Simulation summary

With r²SCAN+rVV10, we obtain for triclinic F6 N1 O1 Sb1 [P-1] a calculated density of 3.67 g cm⁻³, a formation energy ΔEcp relative to the most competing phases of -64 meV/atom and an E_coh per atom of 3.68 eV atom⁻¹.
Calculations on cubic Ca3 Cd1 Se4 [Pm-3m] with r²SCAN+rVV10 yield a calculated density of 4.55 g cm⁻³, a formation energy ΔEcp relative to the most competing phases of 36 meV/atom and an E_coh per atom of 4.25 eV atom⁻¹.
With r²SCAN, we obtain for cubic Cu1 Ga1 Pd1 Pt1 [F-43m] (remark: elastically unstable) a calculated density of 13.1 g cm⁻³.
With r²SCAN, we obtain for orthorhombic ordered Mg0.5Zn0.5O [Pmc21] a calculated density of 4.28 g cm⁻³, a formation energy ΔEcp relative to the most competing phases of 51 meV/atom and an E_coh per atom of 4.47 eV atom⁻¹.
Calculations on rhombohedral Ca1 Hf1 N2 [R-3m] with r²SCAN yield a calculated density of 7.89 g cm⁻³, a formation energy ΔEcp relative to the most competing phases of -187 meV/atom and an E_coh per atom of 6.35 eV atom⁻¹.
With r²SCAN, we obtain for non-crystalline W79Ta21 (remark: a learned potential made the glass) a mass density (ρ) of 17.966 g cm⁻³, a mean coordination number ⟨r⟩ of 12.833, an avg. bond length of 2.914 Å and an energy of formation of 0.344 eV atom⁻¹.
With r²SCAN, we obtain for orthorhombic Cu1 In3 Si2 [Cmcm] a calculated density of 5.94 g cm⁻³, a formation energy ΔEcp relative to the most competing phases of 73 meV/atom, an E_coh per atom of 3.37 eV atom⁻¹ and a density of states at the Fermi level of 0.29 per eV per atom.
With r²SCAN, we obtain for monoclinic Au1 Ir1 La1 Sn2 [P21/m] a calculated density of 11 g cm⁻³.
Calculations on cubic Li1 P1 Pd1 [F-43m] with r²SCAN yield a calculated density of 5.396 g cm⁻³, an average nearest-neighbor distance of 2.434 Å, a unit-cell edge length a of 5.622 Å and an average Li-site bond length (4 nearest neighbors) of 2.434 Å.
With r²SCAN, we obtain for HfTiMnRu [F-43m] a calculated density of 10.4 g cm⁻³.
With r²SCAN, we obtain for orthorhombic Al1 O3 Tl1 [Pnma] a calculated density of 8.98 g cm⁻³, a formation energy ΔEcp relative to the most competing phases of 48 meV/atom and an E_coh per atom of 4.84 eV atom⁻¹.
With r²SCAN, we obtain for rhombohedral Co11 Si28 [R-3m] a calculated density of 4.51 g cm⁻³, a formation energy ΔEcp relative to the most competing phases of 24 meV/atom, an E_coh per atom of 5.00 eV atom⁻¹ and a density of states at the Fermi level of 0.24 per eV per atom.
With r²SCAN+rVV10, we obtain for trigonal Ag7 Cd8 Cs1 [P-31m] a calculated density of 7.98 g cm⁻³, a formation energy ΔEcp relative to the most competing phases of 36 meV/atom, an E_coh per atom of 2.14 eV atom⁻¹ and a density of states at the Fermi level of 0.31 per eV per atom.
Calculations on cubic Al1 O6 Pb2 Ta1 [Fm-3m] (-2% biaxial strain parallel to (001)) with HSE yield a calculated density of 10.10 g cm⁻³, an average nearest-neighbor distance of 2.077 Å, a distance from oxygen to the closest atom in its first coordination shell of 1.876 Å, a first-shell O bond distance (max.) of 2.006 Å and a lattice strain perpendicular to the (001) planes of 2.115 %.
With r²SCAN+rVV10, we obtain for 61GeO2–39TiO2 glass (mol%) (remark: a learned potential made the glass) a mass density (ρ) of 3.745 g cm⁻³, a Young's modulus E of 60.963 GPa, a mean number of nearest neighbours around a cation of 4.540, an avg. bond length of 1.803 Å and an energy of formation of -2.313 eV atom⁻¹.
Calculations on 76SnO2–13ZnO–11GeO2 glass (mol%) with r²SCAN+rVV10 (remark: a learned potential made the glass) yield a mass density (ρ) of 6.31 g cm⁻³.
Calculations on As21In17Se56S6 glass with r²SCAN+rVV10 (remark: a learned potential made the glass) yield a mass density (ρ) of 4.829 g cm⁻³, a Young's modulus E of 22.579 GPa, a mean coordination number ⟨r⟩ of 2.977, an avg. bond length of 2.562 Å and an energy of formation of -0.257 eV atom⁻¹.
Calculations on rhombohedral Bi1 Mg1 Ni2 [R3m] with r²SCAN+rVV10 yield a calculated density of 8.11 g cm⁻³, a formation energy ΔEcp relative to the most competing phases of 177 meV/atom, an E_coh per atom of 3.52 eV atom⁻¹ and a density of states at the Fermi level of 0.66 per eV per atom.
Calculations on rhombohedral As7 Li1 Na6 S14 Sc14 [R3] with r²SCAN+rVV10 yield a calculated density of 3.41 g cm⁻³, a formation energy ΔEcp relative to the most competing phases of 45 meV/atom and an E_coh per atom of 4.99 eV atom⁻¹.
Calculations on orthorhombic Ga2 Si4 Ta3 [Fddd] with r²SCAN yield a calculated density of 9.80 g cm⁻³, a formation energy ΔEcp relative to the most competing phases of 37 meV/atom, an E_coh per atom of 5.73 eV atom⁻¹ and a density of states at the Fermi level of 0.17 per eV per atom.
With a learned potential, we obtain for amorphous Si65Sc28Y7 oxide a mass density (ρ) of 2.790 g cm⁻³, a number density (ρN) of 71.653 atoms/nm³ and a mean cation co-ordination number of 4.611.
Calculations on monoclinic Cu2 Ni1 O4 [C2/c] with r²SCAN+U yield a calculated density of 6.11 g cm⁻³ and a formation energy ΔEcp relative to the most competing phases of 143 meV/atom.
With r²SCAN, we obtain for ε-Cu3Sn [Pmmn] a calculated density of 9.16 g cm⁻³, a formation energy ΔEcp relative to the most competing phases of 32 meV/atom, an E_coh per atom of 3.70 eV atom⁻¹ and a density of states at the Fermi level of 0.26 per eV per atom. Measurements on it find a density of 8.9 g/cm³ (orthorhombic Cu3Ti type).
With r²SCAN, we obtain for tetragonal Br1 Cl5 Cs2 Po1 [I4mm] a calculated density of 3.910 g cm⁻³, an average nearest-neighbor distance of 2.893 Å, a unit-cell edge length a of 7.626 Å, a lattice parameter c of 10.69 Å, an avg. NN distance (Br) of 2.761 Å and an avg. NN distance (Cl) of 2.615 Å.
With r²SCAN, we obtain for amorphous W76Ni24 (remark: a learned potential made the glass; some cells are partly ordered) a mass density (ρ) of 17.1 g cm⁻³.
Calculations on orthorhombic ordered In1.5Al0.5F3 [Fmmm] with r²SCAN yield a calculated density of 4.72 g cm⁻³.
With r²SCAN, we obtain for LaFe2Si2 [I4/mmm] a calculated density of 5.94 g cm⁻³.
Calculations on orthorhombic ordered In0.5Al0.5O [Pna21] with HSE yield a calculated density of 4.456 g cm⁻³, an average nearest-neighbor distance of 1.892 Å, a unit-cell edge length a of 5.673 Å, a b-axis length of 8.130 Å, a lattice parameter c of 5.617 Å and an average In-site bond length (4 nearest neighbors) of 2.717 Å.
Calculations on rhombohedral Au4 Cu1 Sn2 Sr1 [R-3m] with r²SCAN (remark: elastically unstable) yield a calculated density of 11.2 g cm⁻³.
Calculations on cubic Co7 Mn1 [Fm-3m] with r²SCAN yield a calculated density of 8.70 g cm⁻³, a formation energy ΔEcp relative to the most competing phases of 58 meV/atom, an E_coh per atom of 4.54 eV atom⁻¹ and a density of states at the Fermi level of 0.69 per eV per atom.
With r²SCAN+rVV10, we obtain for triclinic Ga2 Mo1 Se6 [P1] a calculated density of 5.32 g cm⁻³, a formation energy ΔEcp relative to the most competing phases of 42 meV/atom, an E_coh per atom of 3.74 eV atom⁻¹ and a density of states at the Fermi level of 0.09 per eV per atom.
With r²SCAN, we obtain for monoclinic Ca1 La2 Ru1 [C2/m] a calculated density of 5.39 g cm⁻³.